formula; symmetry; system; functional; result
Nb2O3F3; R-3m; (01-12) surface, ending in half a plane of OF over Nb; r²SCAN; "F surface-atom displacement along the outward normal, referenced to the slab center -0.21 Å; O surface-atom displacement along the outward normal, referenced to the slab center -0.04 Å"
Ga₃Pd₄Mg₂(203̄) surface; C2/m; outermost layer Ga, subsurface Pd; r²SCAN; Ga surface-atom displacement along the outward normal, referenced to the slab center -0.17 Å